DFT results

barium lanthanum rhenium nitride BaLaReN4 (P21/m) by r2SCAN => energy above hull 0.0 meV/atom, cohesive energy 5.77 eV/atom, density 6.51 g/cm³, formation energy with spin-orbit coupling -1.093 eV/atom
CaLa2VO6 (R-3) by r²SCAN+U => energy above hull 47 meV/atom, density 5.81 g/cm³
cesium scandium neptunium sulfide Cs3Sc2NpS6 (C2/m) by r²SCAN+rVV10 => energy above hull 14 meV/atom, cohesive energy 4.82 eV/atom, density 4.69 g/cm³
Sr3CePu2N6 (C2/m) by r2SCAN => energy above hull 9 meV/atom, cohesive energy 5.06 eV/atom, density 8.06 g/cm³, formation energy with spin-orbit coupling -1.372 eV/atom